Within r²SCAN+rVV10, C5H10 (P21/c) is found to have a formation enthalpy of -0.16 eV atom⁻¹.
Within r²SCAN+rVV10, Rb6AuBr2Cl3 (C2/m) is found to have a formation enthalpy of -1.82 eV atom⁻¹.
Within r²SCAN, YPtSb (F-43m) is found to have a formation enthalpy of -1.36 eV atom⁻¹.
Within r²SCAN, Cu3Ga2IrO6 (C2/m) is found to have a formation enthalpy of -1.20 eV atom⁻¹.
coesite (SiO2) was studied in r²SCAN, where its formation enthalpy equals -3.01 eV atom⁻¹. When it is measured, the formation enthalpy is -905.59 kJ/mol, or -3.1286 eV/atom (coesite, 298 K).
Within N12, AuPd3In2 (Amm2) is found to have a formation enthalpy of -0.48 eV atom⁻¹.
Ta6C3N (R3) was studied in r²SCAN, where its formation enthalpy equals -0.76 eV atom⁻¹.
Within r²SCAN, AcCrOTe2 (C2/m) is found to have a formation enthalpy of -1.85 eV atom⁻¹.